Calculated properties

## trigonal ordered CuAl0.5Ga0.5O2 (P-31m, no. 162)
hybrid DFT (HSE06) results
remark: doubtful: it includes the strain energy of another functional's geometry
ΔE relative to the P-3m1 configuration: -4.297 meV/atom

## monoclinic ordered K0.5Li0.5MnO2 (P21/m, no. 11)
r²SCAN+U+rVV10 results
enthalpy of formation: -2.04 eV atom⁻¹

## tetragonal Ge2SiC (P-4m2, no. 115), biaxially strained by -1.5% in the (001) plane
DFT (r2SCAN) results
volume per atom: 16.1 Å3/atom

## rhombohedral cesium potassium silver phosphide (CsK2Ag3P2) (R-3m, no. 166)
a fit to the RPA's screening (on r²SCAN's bands) results
range-separation parameter μ: 1.19 Å⁻¹